DFT results

At the HSE06 level, Ac2GeI2 [P-3m1] shows a calculated band gap of 0.82 eV.